Computed values

Calculations on CsBaHgF6 (Imma) with HSE06 yield a maximum absolute site-projected moment within Hg spheres of 0.35 μ_B and a maximum absolute site-projected moment within F spheres of 0.17 μ_B. With Boltzmann equation in r²SCAN, we obtain for Cd3ZnS4 (P-43m) a relative coherence contribution to the lattice thermal conductivity at room temperature (BTE, r2SCAN) of 1.35 %, a ratio of maximum to minimum directional lattice thermal conductivity at room temperature from the Boltzmann transport equation with the r2SCAN functional of 1.00, a 300 K lattice thermal conductivity (LTC) in the lowest-κ direction from r2SCAN Boltzmann transport calculations of 10.59 W/(m·K), a mean ratio of phonon line width to phonon frequency at room temperature (DFT-BTE, r2SCAN) of 0.79 %, a r2SCAN BTE lattice thermal conductivity at room temperature, averaged over x, y and z of 10.59 W/(m·K) and a mean phonon thermal conductivity κ_ph at room temperature and 20 nm grain size calculated with the r2SCAN functional of 2.33 W/(m·K). With r²SCAN+rVV10, we obtain for NaCePu2Se4 (P2/m) a D(E_F) with spin-orbit interaction of 0.55 per eV per atom. Calculations on CeNpAsO (P21) with r²SCAN+rVV10 yield a cerium 5d occupation number per atom of 1.7, a normalized first moment of the occupied Ce 5d projected density of states about E_F of -3.36 eV, a cerium 4f occupation number per atom of 1.2, a normalized first moment of the occupied Ce 4f projected density of states about E_F of -0.35 eV, a neptunium 6d occupation number per atom of 1.9 and a normalized first moment of the occupied Np 6d projected density of states about E_F of -3.41 eV. With r2SCAN, we obtain for TlAgMoO5 (C2/c) a m_e* of 1.10 m0. With r²SCAN+rVV10, we obtain for BeHCl (Cmc21) a minimum Be–H interatomic distance of 1.42 Å and a minimum Be–Cl interatomic distance of 2.02 Å. With r²SCAN+SOC, we obtain for conduction electrons in ScAlCO (P6_3mc) a highest power factor normalised by the relaxation time at room temperature of 19 ×10¹⁰ W/(m K² s), a highest power factor normalised by the relaxation time at 600 K of 60 ×10¹⁰ W/(m K² s) and a highest power factor normalised by the relaxation time at 900 K of 100 ×10¹⁰ W/(m K² s). Calculations on K2MnSe2S (P-1) with r²SCAN+rVV10 yield a sulfur 3p occupation number per atom of 4.8 and a mean energy of the filled sulfur 3p states measured from the valence band edge of -3.10 eV. With r2SCAN, we obtain for Sc2Ni2Se7 (Fd-3m) a near-Fermi-level density of states (DOS, window half-width ≈ 0.4 eV) of 0.379 states/eV per atom. With r2SCAN, we obtain for Ca5Pt3 (P63/mcm) an absorption cross section per unit volume of a small sphere in water from 400 to 700 nm of 30 μm²/μm³ and an absorption cross section per unit volume of a small sphere in water from 700 to 1350 nm of 5.6 μm²/μm³. With r2SCAN, we obtain for Zr2Zn (I4/mmm) a square root of the c-axis mean-square displacement (MSD) of Zr at 298 K of 0.091 Å, a u_rms,⊥c(Zr, 298 K) of 0.087 Å, a square root of the c-axis mean-square displacement (MSD) of Zn at 298 K of 0.107 Å and a u_rms,⊥c(Zn, 298 K) of 0.117 Å. With r2SCAN, we obtain for Ca3Ni4Al7 (C2/m) (remark: metallic, and in good metals electrons carry most of the heat) a bulk/shear modulus ratio of 1.87, a longitudinal elastic wave velocity (v_l) of 6.18 km/s, a transverse sound velocity of 3.45 km/s, a v_m of 3.84 km/s, a Debye temperature of 444 K and a κ_L,min of 1.1 W/(m·K). Calculations on (NH4)2SrFe(CN)6 (P2_1/c) with r²SCAN and r²SCAN+rVV10 yield a clamped-ion dielectric permittivity ε(∞) of 2.74, an ionic permittivity of 3.05, an index of refraction of 1.65, a birefringence magnitude of 0.013, an electronic zero-frequency reflectivity R(0) of 0.061 and an electronic polarizability of 25.8 Å³ per formula unit. With r2SCAN, we obtain for CoO (F-43m) (tetrahedral spin order) a magnetization M of 0.00 μB per atom. Calculations on SrSnB12 (Fm-3m) with r2SCAN yield a theoretical spin-orbit-corrected direct band-gap energy of 0.53 eV. Calculations on AcRhSnO6 (P-31c) with r2SCAN yield a (ρλ)_max (worst transport axis) of 329 ×10⁻¹⁶ Ω m² and a current spin polarisation P of -100 %.